## CsRbCa₂H₆ in No. 225
r2SCAN results
magnetic moment: 0.00 μB per atom

## YInN₂ in No. 166
r2SCAN+rVV10 results
magnetic moment: 0.00 μB per atom

## Ba2CoO3 in Immm
PBEsol results
magnetic moment: 0.25 μB per atom

## Ta₆CrRu₃ in No. 11
r2SCAN results
magnetic moment: 0.00 μB per atom

## Ni₂RhIr in No. 8
r2SCAN results
magnetic moment: 0.41 μB per atom

## ScZrMoO₆ in No. 102
r2SCAN+U results
magnetic moment: 0.00 μB per atom

## Ba3SiO in Cmcm
r2SCAN+rVV10 results
magnetic moment: 0.00 μB per atom

## EuCoGe₃ in No. 107
r2SCAN results
magnetic moment: 0.00 μB per atom

## Co₃GaSn₅ in No. 12
r2SCAN results
magnetic moment: 0.13 μB per atom

## RbCr₃O₈ in No. 12
r2SCAN results
magnetic moment: 0.00 μB per atom

## FeIr₂Ni₈(110) slab in No. 12, 3.4 Å thin film
PBEsol results
magnetic moment: 0.87 μB per atom

## Ca₂CoFeO₆ in No. 2
r2SCAN+U results
magnetic moment: 0.70 μB per atom

## Al2SeO6 in P42/mnm
r2SCAN results
magnetic moment: 0.00 μB per atom

## K₂MoOCl₅ in No. 62
r2SCAN+rVV10 results
magnetic moment: 0.00 μB per atom

## MoMn₃Pd₁₂ in No. 123
r2SCAN results
magnetic moment: 0.91 μB per atom

## CeHg₂Co₃F₁₂ in No. 12
r2SCAN+U results
magnetic moment: 0.17 μB per atom

## Gd₅Y₁₁O₂₄ in No. 1
r2SCAN results
magnetic moment: 0.17 μB per atom

## Y₂CuGaGe₂ in No. 187
r2SCAN results
magnetic moment: 0.00 μB per atom

## Ba₂CoSbO₆ in No. 139
r2SCAN+U results
magnetic moment: 0.00 μB per atom

## La₂ScZn in No. 44
r2SCAN results
magnetic moment: 0.00 μB per atom

## Zr₂VFe₃ in No. 166
mTASK results
remark: doubtful
magnetic moment: 0.62 μB per atom

## MoNi₆Cu in No. 123
r2SCAN results
magnetic moment: 0.06 μB per atom

## CaPtGeO₆ in No. 163
r2SCAN results
magnetic moment: 0.00 μB per atom

## wurtzite FeN
PBEsol results
magnetic moment: 0.00 μB per atom